Within r2SCAN+U+rVV10, CuSO4·5H2O [P-1] is found to have a spin splitting between the valence band edges of 0.22 eV and a width of the fully spin-polarized energy window above the CBM of 2.70 eV.
tetragonal LaGd(PO4)2 [#119] was studied in r²SCAN, where its spin splitting between the valence band edges equals 0.00 eV and its width of the fully spin-polarized energy window above the CBM equals 1.31 eV.